First-principles data

Q: What does r2SCAN+U give for Ba2Ti6O13 in C2/m?
A: The vib. entropy (50 K) is 25 J/(mol K), the vib. entropy (100 K) is 94 J/(mol K), the vib. entropy (200 K) is 258 J/(mol K), the vib. entropy (298 K) is 403 J/(mol K), the vib. entropy (600 K) is 720 J/(mol K) and the vib. entropy (1000 K) is 976 J/(mol K).

Task: estimate the r2SCAN+rVV10 result for FePd2O6 in P-31m.
Answer: vib. entropy (50 K) 9.0 J/(mol K), vib. entropy (100 K) 32.4 J/(mol K), vib. entropy (200 K) 90.0 J/(mol K), vib. entropy (298 K) 147.6 J/(mol K), vib. entropy (600 K) 279.0 J/(mol K) and vib. entropy (1000 K) 387.9 J/(mol K)

Task: estimate the DFT (r2SCAN) result for magnesium boron nitride (Mg3BN3) in P4/mmm.
Answer: vib. entropy (50 K) 2.1 J/(mol K), vib. entropy (100 K) 16.1 J/(mol K), vib. entropy (200 K) 60.9 J/(mol K), vib. entropy (298 K) 104.3 J/(mol K), vib. entropy (600 K) 201.6 J/(mol K) and vib. entropy (1000 K) 284.2 J/(mol K)

Task: estimate the DFT (r2SCAN) result for PbAl2S4 in Cccm.
Answer: vib. entropy (50 K) 35.0 J/(mol K), vib. entropy (100 K) 79.8 J/(mol K), vib. entropy (200 K) 156.1 J/(mol K), vib. entropy (298 K) 212.8 J/(mol K), vib. entropy (600 K) 325.5 J/(mol K) and vib. entropy (1000 K) 413.0 J/(mol K)

Q: What does DFT (r2SCAN) give for Zr2Co2In in P4/mbm?
A: The vib. entropy (50 K) is 14.0 J/(mol K), the vib. entropy (100 K) is 55.5 J/(mol K), the vib. entropy (200 K) is 124.5 J/(mol K), the vib. entropy (298 K) is 170.5 J/(mol K), the vib. entropy (600 K) is 255.5 J/(mol K) and the vib. entropy (1000 K) is 318.5 J/(mol K).

Q: What does DFT (r2SCAN) give for WAl12 in Im-3?
A: The vib. entropy (50 K) is 12 J/(mol K), the vib. entropy (100 K) is 70 J/(mol K), the vib. entropy (200 K) is 211 J/(mol K), the vib. entropy (298 K) is 320 J/(mol K), the vib. entropy (600 K) is 533 J/(mol K) and the vib. entropy (1000 K) is 697 J/(mol K).

Task: estimate the DFT (r2SCAN) result for YGaIrO6 in P-31c.
Answer: vib. entropy (50 K) 10.8 J/(mol K), vib. entropy (100 K) 41.4 J/(mol K), vib. entropy (200 K) 109.8 J/(mol K), vib. entropy (298 K) 170.1 J/(mol K), vib. entropy (600 K) 304.2 J/(mol K) and vib. entropy (1000 K) 413.1 J/(mol K)

Experiment gives ZnS (cubic (α), F-43m) a standard entropy of 58 J/(mol K).
Q: What does DFT (r2SCAN) give for ZnS in P63mc?
A: The vib. entropy (50 K) is 6.0 J/(mol K), the vib. entropy (100 K) is 18.6 J/(mol K), the vib. entropy (200 K) is 41.6 J/(mol K), the vib. entropy (298 K) is 58.8 J/(mol K), the vib. entropy (600 K) is 91.8 J/(mol K) and the vib. entropy (1000 K) is 116.8 J/(mol K).

Q: What does DFT (r2SCAN) give for PbDyCuSe3 in Pnma?
A: The vib. entropy (50 K) is 51.0 J/(mol K), the vib. entropy (100 K) is 119.4 J/(mol K), the vib. entropy (200 K) is 210.6 J/(mol K), the vib. entropy (298 K) is 267.6 J/(mol K), the vib. entropy (600 K) is 370.8 J/(mol K) and the vib. entropy (1000 K) is 447.0 J/(mol K).

Task: estimate the r2SCAN+rVV10 result for chalcopyrite ZnGeSb2 in I-42d.
Answer: vib. entropy (50 K) 24.0 J/(mol K), vib. entropy (100 K) 60.8 J/(mol K), vib. entropy (200 K) 116.8 J/(mol K), vib. entropy (298 K) 153.6 J/(mol K), vib. entropy (600 K) 221.6 J/(mol K) and vib. entropy (1000 K) 272.4 J/(mol K)

Task: estimate the DFT (r2SCAN) result for CaPdPt2O6 in Cmmm.
Answer: vib. entropy (50 K) 9 J/(mol K), vib. entropy (100 K) 39 J/(mol K), vib. entropy (200 K) 109 J/(mol K), vib. entropy (298 K) 174 J/(mol K), vib. entropy (600 K) 320 J/(mol K) and vib. entropy (1000 K) 441 J/(mol K)

Q: What does DFT (r2SCAN) give for Al4TiO8 in C2/m?
A: The vib. entropy (50 K) is 3 J/(mol K), the vib. entropy (100 K) is 21 J/(mol K), the vib. entropy (200 K) is 88 J/(mol K), the vib. entropy (298 K) is 160 J/(mol K), the vib. entropy (600 K) is 338 J/(mol K) and the vib. entropy (1000 K) is 491 J/(mol K).

Q: What does DFT (r2SCAN) give for BaCa2AgF8 in P-1?
A: The vib. entropy (50 K) is 30 J/(mol K), the vib. entropy (100 K) is 100 J/(mol K), the vib. entropy (200 K) is 235 J/(mol K), the vib. entropy (298 K) is 337 J/(mol K), the vib. entropy (600 K) is 534 J/(mol K) and the vib. entropy (1000 K) is 685 J/(mol K).

Q: What does DFT (r2SCAN) give for PrCo2Ge2 in I4/mmm?
A: The vib. entropy (50 K) is 13.0 J/(mol K), the vib. entropy (100 K) is 50.5 J/(mol K), the vib. entropy (200 K) is 115.5 J/(mol K), the vib. entropy (298 K) is 160.5 J/(mol K), the vib. entropy (600 K) is 245.0 J/(mol K) and the vib. entropy (1000 K) is 308.0 J/(mol K).

Task: estimate the DFT (r2SCAN) result for Ba2RhO4 in I41/acd.
Answer: vib. entropy (50 K) 16.8 J/(mol K), vib. entropy (100 K) 56.7 J/(mol K), vib. entropy (200 K) 130.9 J/(mol K), vib. entropy (298 K) 187.6 J/(mol K), vib. entropy (600 K) 300.3 J/(mol K) and vib. entropy (1000 K) 387.1 J/(mol K)

Task: estimate the DFT (r2SCAN) result for Pb2As2O5 in P21/c.
Answer: vib. entropy (50 K) 42.3 J/(mol K), vib. entropy (100 K) 99.9 J/(mol K), vib. entropy (200 K) 190.8 J/(mol K), vib. entropy (298 K) 259.2 J/(mol K), vib. entropy (600 K) 398.7 J/(mol K) and vib. entropy (1000 K) 509.4 J/(mol K)

Task: estimate the r2SCAN+rVV10 result for AgCu2AsTe4 in I-42m.
Answer: vib. entropy (50 K) 67.2 J/(mol K), vib. entropy (100 K) 153.6 J/(mol K), vib. entropy (200 K) 272.8 J/(mol K), vib. entropy (298 K) 348.0 J/(mol K), vib. entropy (600 K) 485.6 J/(mol K) and vib. entropy (1000 K) 586.4 J/(mol K)

Task: estimate the r2SCAN+U result for stibivanite-2O (VSb2O5).
Answer: vib. entropy (50 K) 20.8 J/(mol K), vib. entropy (100 K) 56.8 J/(mol K), vib. entropy (200 K) 124.0 J/(mol K), vib. entropy (298 K) 179.2 J/(mol K), vib. entropy (600 K) 298.4 J/(mol K) and vib. entropy (1000 K) 395.2 J/(mol K)

Task: estimate the DFT (r2SCAN) result for Ca2PN3 in Cmce.
Answer: vib. entropy (50 K) 3.0 J/(mol K), vib. entropy (100 K) 18.0 J/(mol K), vib. entropy (200 K) 59.4 J/(mol K), vib. entropy (298 K) 96.0 J/(mol K), vib. entropy (600 K) 180.0 J/(mol K) and vib. entropy (1000 K) 251.4 J/(mol K)

Q: What does DFT (r2SCAN) give for schafarzikite-type zinc antimonite (ZnSb2O4)?
A: The vib. entropy (50 K) is 20.3 J/(mol K), the vib. entropy (100 K) is 57.4 J/(mol K), the vib. entropy (200 K) is 123.2 J/(mol K), the vib. entropy (298 K) is 174.3 J/(mol K), the vib. entropy (600 K) is 282.8 J/(mol K) and the vib. entropy (1000 K) is 368.2 J/(mol K).

Task: estimate the DFT (r2SCAN) result for Zr3Al4C6 in R-3m.
Answer: vib. entropy (50 K) 4 J/(mol K), vib. entropy (100 K) 31 J/(mol K), vib. entropy (200 K) 110 J/(mol K), vib. entropy (298 K) 190 J/(mol K), vib. entropy (600 K) 376 J/(mol K) and vib. entropy (1000 K) 532 J/(mol K)

Q: What does r2SCAN+U give for Sr2Co(BO3)2 in C2/m?
A: The vib. entropy (50 K) is 12 J/(mol K), the vib. entropy (100 K) is 53 J/(mol K), the vib. entropy (200 K) is 138 J/(mol K), the vib. entropy (298 K) is 206 J/(mol K), the vib. entropy (600 K) is 356 J/(mol K) and the vib. entropy (1000 K) is 485 J/(mol K).

Q: What does r2SCAN+rVV10 give for BiSbTe3 in P21/m?
A: The vib. entropy (50 K) is 58.5 J/(mol K), the vib. entropy (100 K) is 125.0 J/(mol K), the vib. entropy (200 K) is 205.5 J/(mol K), the vib. entropy (298 K) is 254.0 J/(mol K), the vib. entropy (600 K) is 340.5 J/(mol K) and the vib. entropy (1000 K) is 404.5 J/(mol K).

Q: What does DFT (r2SCAN) give for Nb5Ga4 in P63/mcm?
A: The vib. entropy (50 K) is 20.7 J/(mol K), the vib. entropy (100 K) is 82.8 J/(mol K), the vib. entropy (200 K) is 198.0 J/(mol K), the vib. entropy (298 K) is 278.1 J/(mol K), the vib. entropy (600 K) is 429.3 J/(mol K) and the vib. entropy (1000 K) is 542.7 J/(mol K).

Task: estimate the DFT (r2SCAN) result for Na2BSO4F3 in P-1.
Answer: vib. entropy (50 K) 21 J/(mol K), vib. entropy (100 K) 67 J/(mol K), vib. entropy (200 K) 151 J/(mol K), vib. entropy (298 K) 218 J/(mol K), vib. entropy (600 K) 367 J/(mol K) and vib. entropy (1000 K) 495 J/(mol K)

Q: What does DFT (r2SCAN) give for GaAl2N3 in Cc?
A: The vib. entropy (50 K) is 1.8 J/(mol K), the vib. entropy (100 K) is 10.2 J/(mol K), the vib. entropy (200 K) is 39.6 J/(mol K), the vib. entropy (298 K) is 71.4 J/(mol K), the vib. entropy (600 K) is 151.8 J/(mol K) and the vib. entropy (1000 K) is 222.0 J/(mol K).

Q: What does r2SCAN+rVV10 give for diindium pentatelluride (In2Te5) in I4/m?
A: The vib. entropy (50 K) is 69.3 J/(mol K), the vib. entropy (100 K) is 153.3 J/(mol K), the vib. entropy (200 K) is 262.5 J/(mol K), the vib. entropy (298 K) is 329.7 J/(mol K), the vib. entropy (600 K) is 450.1 J/(mol K) and the vib. entropy (1000 K) is 539.0 J/(mol K).

Task: estimate the DFT (r2SCAN) result for NaLi2AsO4 in Pmn21.
Answer: vib. entropy (50 K) 8.0 J/(mol K), vib. entropy (100 K) 32.0 J/(mol K), vib. entropy (200 K) 89.6 J/(mol K), vib. entropy (298 K) 140.8 J/(mol K), vib. entropy (600 K) 256.8 J/(mol K) and vib. entropy (1000 K) 352.8 J/(mol K)

Task: estimate the DFT (r2SCAN) result for La3Ga5HfO14 in P321.
Answer: vib. entropy (50 K) 44 J/(mol K), vib. entropy (100 K) 143 J/(mol K), vib. entropy (200 K) 338 J/(mol K), vib. entropy (298 K) 499 J/(mol K), vib. entropy (600 K) 846 J/(mol K) and vib. entropy (1000 K) 1127 J/(mol K)

Task: estimate the DFT (r2SCAN) result for Ca3Si2P4 in P21/c.
Answer: vib. entropy (50 K) 11.7 J/(mol K), vib. entropy (100 K) 55.8 J/(mol K), vib. entropy (200 K) 151.2 J/(mol K), vib. entropy (298 K) 225.0 J/(mol K), vib. entropy (600 K) 370.8 J/(mol K) and vib. entropy (1000 K) 482.4 J/(mol K)

Task: estimate the DFT (r2SCAN) result for lithium dihydrogen arsenate (LiH2AsO4) in Pna21.
Answer: vib. entropy (50 K) 12.0 J/(mol K), vib. entropy (100 K) 35.2 J/(mol K), vib. entropy (200 K) 80.8 J/(mol K), vib. entropy (298 K) 120.8 J/(mol K), vib. entropy (600 K) 216.0 J/(mol K) and vib. entropy (1000 K) 301.6 J/(mol K)

Q: What does DFT (r2SCAN) give for Ba3SiO5 in I4/mcm?
A: The vib. entropy (50 K) is 30.6 J/(mol K), the vib. entropy (100 K) is 88.2 J/(mol K), the vib. entropy (200 K) is 180.9 J/(mol K), the vib. entropy (298 K) is 248.4 J/(mol K), the vib. entropy (600 K) is 385.2 J/(mol K) and the vib. entropy (1000 K) is 495.0 J/(mol K).